r2SCAN+rVV10 gives C16H12F4N2 [P21/c] a per-atom electron population of the occupied F(2p) states of 5.3 and a DOS-weighted average of E − E_VBM over occupied F 2p states of -5.67 eV. r2SCAN meta-GGA gives MnPt7Ge2 [I4/mmm] a rigidity modulus of 62.6 GPa, a Young's modulus of 171 GPa, a Poisson coefficient of 0.36, a D_calc of 16.3 g/cc, a bulk modulus of elasticity of 206 GPa and a universal anisotropy index A^U of 0.55.